At the r²SCAN+rVV10 level, Bi12Ca5GdKSr5Zn6 (Cm) shows a volume of the unit cell of 1857 Å³, a number of formula units Z of 2 and a volume per atom of 30.95 Å³. At the optPBE-vdW level, Cd3S6SeZn4 (R3m) shows a volume of the unit cell (hexagonal axes) of 982.6 Å³ and a number of atoms in the cell of 42. According to HSE06+D3(BJ), GeTe2 (P21/c) has a volume of the unit cell of 362.4 Å³ and a number of formula units Z of 4. According to MACE-MPA-0 (machine-learned potential), C7Si6Ti (R3m) has a volume of the unit cell (hexagonal axes, Z = 3) of 460.2 Å³ and a volume per atom of 10.96 Å³. According to LDA, Ag2Ga2S3Te (C2) has a volume of the unit cell (16 atoms) of 358.4 Å³ and a volume per atom of 22.40 Å³. At the MACE-MPA-0 (machine-learned potential) level, the Ti-Cu compound TiCu (Pmma) shows a volume of the unit cell of 57.63 Å³ and a number of formula units Z of 2. According to PBE+D3(BJ), Hf3ZrSSe7 (Cm) has a volume of the unit cell (24 atoms) of 575.0 Å³. At the r²SCAN level, the iron nickel germanide FeNi6Ge (P4/mmm) shows a volume of the unit cell (Z = 1) of 87.76 Å³. At the r²SCAN level, Sr2Mg4Au3In (P-4m2) shows a volume of the unit cell (10 atoms) of 245.9 Å³ and a volume per atom of 24.59 Å³. According to LDA, the gallium aluminum nitride GaAlN2 (R3m) has a volume of the unit cell (hexagonal axes, 12 atoms) of 128.4 Å³. At the GGA-PBEsol level, LaY2Ga2 (Fmmm) shows a volume of the unit cell of 526.5 Å³ and a number of atoms in the cell of 20. According to r²SCAN-L, Ta4Nb3 (P6/mmm) has a volume of the unit cell of 130.0 Å³, a number of atoms in the cell of 7 and a volume per atom of 18.57 Å³.